Calculated properties

| compound | symmetry | theory | result |
|---|---|---|---|
| juangodoyite Na2CuC2O6 | P21/c | r2SCAN+U | m(Cu) 0.69 μB |
| RhCo | P-6m2 | r2SCAN | m(Co) 2.18 μB; m(Rh) 0.73 μB |
| Pu2CuLiO2Se2 | P-4m2 | r2SCAN | m(Pu) 4.36 μB |
| AlAg6F12 | R-3 | r2SCAN | m(Ag) 0.32 μB |
| La3GeN | P4/mbm | r2SCAN+rVV10 | m(Ge) -0.04 μB |
| C30H26CuN4O4 | P-1 | r2SCAN+rVV10 | m(Cu) 0.66 μB |
| Ru2CoRbO8 | C2/m | r2SCAN+U | m(Co) 2.51 μB; m(Ru) -0.56 μB |
| Co14FeGe | P4/mmm | r2SCAN | m(Fe) 2.96 μB |